Simulation summary

Calculations on V2BiLaO8 (I-4m2) with r²SCAN yield a static relative permittivity of 44.
Calculations on AlBNAs (R3m) (ε_biax = -3% in the (11-20) plane) with revM11 yield a calculated direct gap Eg,dir of 6.505 eV.
Calculations on Cs6Br5 (C2/m) with r2SCAN+rVV10 yield a number of electrons outside the atoms per formula unit of 0.40.
Calculations on non-crystalline S-Ge-In (23 at.% Ge and 18 at.% In, balance S) with r2SCAN with HSE06's shift (remark: a learned potential made the glass) yield a refractive index (1550 nm) of 2.571.
Calculations on Pu2C3-type Y2C3 with r2SCAN with spin–orbit coupling (remark: The undoped crystal's own electrons and holes change the coefficient by 10 μV/K or more up to 10²¹ per cm³ at 300 K, up to 10²¹ at 600 K and up to 10²¹ at 900 K, and the second set's often at heavier doping and lower temperature too. Those values, of which some even have their sign reversed, hang on the overlap, and on giving electrons and holes the same relaxation time. r2SCAN can close a real gap. HSE06 gives these bands no gap) yield a 300 K thermoelectric power (TEP) without doping of -16 μV K⁻¹, a 600 K thermoelectric power (TEP) without doping of -15 μV K⁻¹ and a 900 K thermoelectric power (TEP) without doping of -20 μV K⁻¹.
Calculations on MoAlN2 (Pmma) with r²SCAN yield a D(E) averaged from about 0.2 eV below to about 0.2 eV above EF of 0.375 states/eV per atom.
With r²SCAN, we obtain for NbTiBi3O9 (P21) an effective mass of holes in the a direction of 1.6 m_0 and a b-axis hole effective mass of 4.3 m_0.
With r2SCAN+U, we obtain for Sc2AlMoO6 (R3) a Sc 3d orbital occupancy per atom of 1.2, a band center ε_3d − E_VBM of occupied Sc states of -3.97 eV, an Al 3p orbital occupancy per atom of 0.6, a band center ε_3p − E_VBM of occupied Al states of -5.08 eV, a Mo 4d orbital occupancy per atom of 4.1 and a band center ε_4d − E_VBM of occupied Mo states of -2.70 eV.
Calculations on TlCsAs (C2/m) with r2SCAN+rVV10 yield a band center ε_4s − E_VBM of occupied As states of -10.36 eV, an As 4p orbital occupancy per atom of 3.7 and a band center ε_4p − E_VBM of occupied As states of -2.42 eV.
Calculations on MnSbSe2Cl (C2/m) with r2SCAN+rVV10 yield an energy above the ground-state hull of 10 meV per atom, an atomization energy per atom of 3.42 eV per atom, a D_calc of 4.99 g/cm^3 and a formation energy with SOC of -0.817 eV per atom.
Calculations on CuPtSb4 (P21/c) with r²SCAN yield a λ_dip (reflectance) of 510 nm and a reflectance at the dip of 58 %.
With r2SCAN+rVV10 shifted to the HSE06 gap, we obtain for C12H12Ag2N8Zn (P-421c) a n∞ of 1.78, a high-frequency dielectric constant of 3.16, a refractive index at a wavelength of 589 nm of 1.81, a long-wavelength birefringence of 0.015, a Δn at 589 nm of 0.010 and a Vd of 31.
With r2SCAN+rVV10, we obtain for non-crystalline Te-Ge-Sb (25 at.% Ge and 20 at.% Sb, balance Te) (remark: a learned potential made the glass) a material density of 5.63 g/cm^3.
Calculations on Heusler AlCo2Ti with MACE-MPA-0 (machine-learned potential) yield a bulk modulus K of 196 GPa.
Calculations on HgCuAgGeS4 (I-4) with r2SCAN+rVV10 yield a shear modulus of elasticity of 19 GPa and an E of 53 GPa.
With rev-vdW-DF2, we obtain for ZrNbSe2Te2 (P-3m1) a volume of 25 Å3/atom.